Calculated properties

monazite-type lanthanum chromate(V) by r²SCAN+U → magnitude of the Cr quadrupole coupling constant 22.2 MHz, maximum chromium nuclear quadrupole resonance (NQR) frequency 12.2 MHz
Mo3Ni (Pm-3n) by LDA → lowest zone-center optical phonon frequency (negative if imaginary) 110.2 1/cm
TiO (titanium(II) oxide) (No. 6) by r2SCAN → near-Fermi-level density of states (DOS, window half-width ≈ 0.4 eV) 0.222 states/eV per atom
SnZr2La (No. 63) by r2SCAN → magnetisation μ0M 0.054 T, P(EF) 8 %
InTe (indium(II) telluride) (No. 166), at T = 600 K by r²SCAN+rVV10 → lattice thermal conductivity along the a axis 2.9 W/m·K, lattice thermal conductivity along [010] 2.9 W/m·K, κ_lat (c axis) 0.55 W/m·K
Ti2CdCl4 (C2/m), on the lattice of Ti2CdBr4 by PET-OMat-S (machine-learned potential) (remark: doubtful: it relaxed to a cell whose proportions differ from the given one's by over 8%) → bulk modulus 4 GPa
Ga2RuSc6 (No. 189) by r2SCAN → shear modulus μ 37.5 GPa, Young's modulus (Y) 97.2 GPa, Poisson ratio 0.30, theoretical density 4.54 g/cm3, B 80.1 GPa, universal anisotropy index (5G_V/GR + KV/KR − 6) 1.6
NaCl-type sodium hydride, hole transport by r²SCAN+SOC → Seebeck coefficient S at T = 900 K and doping concentration 1e+18 cm⁻³ 876 μV K⁻¹, Seebeck coefficient S at T = 900 K and doping concentration 1e+19 cm⁻³ 678 μV K⁻¹, Seebeck coefficient S at T = 900 K and doping concentration 1e+20 cm⁻³ 479 μV K⁻¹, Seebeck coefficient S at T = 900 K and doping concentration 1e+21 cm⁻³ 282 μV K⁻¹
szomolnokite (FeSO4·H2O) (C2/c) by r²SCAN+U → B/G 2.08, longitudinal sound velocity 5.25 km/s, transverse sound velocity 2.84 km/s, vm 3.17 km/s, Debye temperature 435 K, minimal lattice thermal conductivity (k_min) 1.3 W/m·K
NbSrO3 (No. 62) by r²SCAN+DMFT at 600 K → DMFT magnetic-ion character of the band-edge states (lesser of the two edge values, 0 if there is no gap or a broad band defines it) 0.00 %
LaB6 (lanthanum hexaboride) (No. 221) by r²SCAN+rVV10 → enthalpy of formation -0.63 eV/atom; vs experiment: formation enthalpy -400 kJ/mol, or -0.592 eV/atom (cubic hexaboride)
W3NbS6Se2 (No. 156), neutral V_{Nb}, 48-atom simulation cell, with respect to the elemental phases by LDA (remark: doubtful: it includes the strain energy of another functional's geometry) → formation enthalpy 5.90 eV
In2S (diindium sulfide) (No. 63), (001) plane strained biaxially by -1.5% by r²SCAN+D4+SOC → near-Fermi-level density of states (DOS, window half-width ≈ 0.2 eV) 0.199 states/eV per atom, mean biaxial stress (tension positive) -2.251 GPa
ilmenite-type sodium manganese trichloride (02-21) surface by r²SCAN+U+rVV10 → specific surface energy 0.37 J/m2
ordered ZnS0.4Se0.4Te0.2 (No. 160), (10-10) plane strained biaxially by +1.5% by Stillinger-Weber (force field) → lowest zone-center optical phonon frequency (negative if imaginary) 46.16 1/cm
V2Mg2SrO8 (No. 110) by r2SCAN → E above hull 0.0 meV atom⁻¹, E_coh per atom 5.81 eV/atom, theoretical density 3.85 g/cm3